At the LDA level, F6InMgTlZn [F-43m, no. 216] shows a unit cell volume of 528.7 Å³ and a number of formula units Z of 4.

At the HSE level, omega-phase Ti shows a unit cell volume (3 atoms) of 50.79 Å³.